According to r²SCAN, orthorhombic AuBaSr (space group Pbca, no. 61) has a mean Ba Bader volume of 35.1 Å³, a mean Sr Bader volume of 31.0 Å³ and a mean Au Bader volume of 55.7 Å³.

At the r²SCAN level, RbNbO3 (space group R-3c) shows a rigidity modulus of 34 GPa and a Young's modulus E of 89 GPa.

According to r2SCAN with HSE06 band edges, interstitial O in tetragonal LaVO4 (space group I41/amd) (in the growth that favours it most) has a formation energy with the Fermi level at midgap of 2.10 eV.

At the r²SCAN level, monoclinic CdHgSeTe3Zn2 (space group Cm, no. 8) ((001) biaxial strain, ε∥ = +2%, ε⊥ = 0) shows an energy difference ΔE with respect to the unstrained lattice of 7.226 meV atom⁻¹ and a mean in-plane stress σ∥ (positive = tensile) of 1.832 GPa.